Simulation summary

compound, symmetry, system, functional, result, measured
antifluorite Li2S, Fm-3m, -2% uniaxial strain along [111], PBEsol, lowest zone-center optical phonon frequency (negative if imaginary) 337.3 cm-1; average lattice thermal conductivity at 300 K 13.96 W/(m·K); lattice thermal conductivity perpendicular to the c axis at 300 K 13.67 W/(m·K); lattice contribution to the c-axis thermal conductivity at 300 K 14.53 W/(m·K); average lattice thermal conductivity of the isotopically pure crystal at 300 K 14.55 W/(m·K), -
YScSb₂, P4/mmm, -, PBE, mixing enthalpy with respect to Fm3̄m YSb and Fm3̄m ScSb 34.09 meV/atom, -
B3 aluminum phosphide, -, -, PBEsol, cell length a 5.467 Å; theoretical density 2.355 g/cm3; average distance from each atom to its closest neighbor 2.367 Å; shortest P–neighbor distance in the first coordination shell 2.367 Å; d_max from P to its first coordination shell 2.367 Å, "a = 5.451 Å (sphalerite, 298 K), density 2.42 g/cm³ (zincblende, 298 K)"
ilmenite-type magnesium metastannate, R3̄, -, r²SCAN, electron effective mass for density of states calculations 0.32 m₀; lightest principal electron mass 0.32 m₀; maximum directional electron effective mass 0.34 m₀; CB to CB+1 separation ΔE at the CBM k-point 3.30 eV; valence-band DOS effective mass 8.97 m₀; lowest hole effective mass in any crystal direction 2.45 m₀, -